LaAu4Cd2 in I4/mmm by r2SCAN meta-GGA -> volume of the conventional unit cell (14 atoms) 291.2 Å³
Au3Sc2InO6 in P63/mcm by r2SCAN+rVV10 -> unit cell volume (Z = 2) 335.8 Å³
SnTiSr2O6 in P4/mbm by rigid-ion Morse (force field) -> conventional cell volume (Z = 2) 254.5 Å³
S2OCl6 in P1 by r2SCAN+D4 -> unit cell volume 259.0 Å³, number of atoms in the cell 9, volume per atom 28.78 Å³